Computed values

Ba2VS3F2 [Pnma] / r2SCAN meta-GGA / energy of formation -2.6 eV per atom
Mg2TaMoO6 [R3] / r2SCAN+U / energy of formation -2.8 eV per atom
LaCuN [P4/nmm] / PET-MAD-S 1.6 (machine-learned potential) / energy of formation -0.8 eV per atom
Sc2MnFeGe2C [Cm] / r2SCAN meta-GGA / energy of formation -0.5 eV per atom
KAgCu2Te2 [C2/m] / r2SCAN+rVV10 / energy of formation -0.4 eV per atom
PtGe2 [Pnnm] / r2SCAN+rVV10 / energy of formation -0.3 eV per atom
type-I clathrate K4Si23 / r2SCAN meta-GGA / energy of formation 0.0 eV per atom
Ga2Al2PSb3 [Amm2] / PET-OMat-S (machine-learned potential) / energy of formation -0.2 eV per atom
Hf2NbSb [P4/mmm] / rVV10 / energy of formation -0.3 eV per atom
VMn4Co10Si5 [R-3m] / r2SCAN meta-GGA / energy of formation -0.5 eV per atom
Ca2IrPd3Ge4 [P-4m2] / r2SCAN meta-GGA / energy of formation -0.7 eV per atom
La2Pt2Mg [Immm] / HSE06 hybrid DFT / energy of formation -1.0 eV per atom
Ru3Ir5 [I-4m2] / r2SCAN meta-GGA / energy of formation 0.0 eV per atom
CuAl2Se4 [I-42m] / r2SCAN meta-GGA / energy of formation -0.8 eV per atom
Rb2SnClBr5 [I4mm] / optB88-vdW / energy of formation -1.6 eV per atom
LiAgHgCl4 [Imma] / r2SCAN meta-GGA / energy of formation -1.1 eV per atom